{"compound": "Sc4ZrP5", "space_group": "P63/mmc", "method": "DFT-r2SCAN", "G [GPa]": 73, "Young's modulus (Y) [GPa]": 179}
{"compound": "NbIr2Al", "space_group": "Fm-3m", "method": "PBEsol+DMFT", "largest long-lived d-shell local moment in the paramagnetic state [μ_B]": 0.168, "highest instantaneous on-site magnetic moment of the d electrons [μ_B]": 1.671, "mass enhancement factor": 1.044}
{"compound": "film of Sb2Te(0001) on Ta2C(0001)", "method": "r²SCAN+rVV10", "work of separation [J/m^2]": 2.00, "shortest distance across the interface [Å]": 2.72, "contact potential difference [eV]": -0.94}
{"compound": "Y4MgSe7", "space_group": "Cm", "method": "r²SCAN+rVV10", "G [GPa]": 33.1, "Young's modulus (Y) [GPa]": 85.3, "Poisson's ratio (μ)": 0.29, "density [g/cm^3]": 5.18, "inverse volume compressibility [GPa]": 67.2, "AU": 0.35}
{"compound": "CdHgZn2S4", "space_group": "Cm", "system": "at 4 GPa", "method": "Stillinger-Weber (force field)", "remark": "without LO-TO splitting", "maximum zone-center phonon frequency (no LO-TO splitting) [cm-1]": 473}
{"compound": "LaGdIn6", "space_group": "P4/mmm", "method": "DFT-r2SCAN", "number of electrons in occupied 4f states per Gd atom": 7.0, "occupied Gd 4f band centre relative to EF [eV]": -5.59, "number of electrons in occupied 5s states per In atom": 1.1, "occupied In 5s band centre relative to EF [eV]": -5.25, "number of electrons in occupied 5p states per In atom": 1.8, "occupied In 5p band centre relative to EF [eV]": -2.73}
{"compound": "ScHfAu2Ga2", "space_group": "P-6m2", "method": "DFT-r2SCAN", "magnitude of e²qQ/h at the Hf site [MHz]": 783, "highest nuclear quadrupole resonance frequency of hafnium [MHz]": 168, "Vzz(Ga) [×10²¹ V/m²]": 5.71, "η of the EFG at Ga": 0.00, "magnitude of e²qQ/h at the Ga site [MHz]": 23.6, "highest nuclear quadrupole resonance frequency of gallium [MHz]": 11.8}
{"compound": "Bi3Cu2Sb3O14", "space_group": "C2/m", "method": "r²SCAN+U", "largest spin magnetic moment in an atom-centered sphere [μ_B]": 0.76}
{"compound": "C10H11ClCuN4O", "space_group": "P-1", "method": "DFT-HSE06", "calculated bandgap [eV]": 3.40}
{"compound": "ScAlSi2O7", "space_group": "C2", "method": "HSE06+BSE", "binding energy of the first direct exciton [eV]": 1.281, "spectral position of the lowest-energy bright exciton [eV]": 5.413, "BSE refractive index at 589 nm": 1.845}
{"compound": "FeNi2Se4", "space_group": "C2/m", "system": "up-up-down spin configuration", "method": "DFT-PBEsol", "average DOS within approximately ±0.4 eV of the Fermi level [states/eV per atom]": 0.792, "spin polarization near the Fermi level [%]": -2.63, "maximum atom-resolved spin moment [μ_B]": 0.913, "energy referenced to the calculation started from parallel spins [meV per Fe atom]": 3.958}
{"compound": "La3YO8", "space_group": "Cm", "method": "DFT-PBEsol", "vL (polycrystal) [km/s]": 5.417, "transverse elastic wave velocity in the polycrystal [km/s]": 2.929, "Debye temperature from elastic constants [K]": 400.0}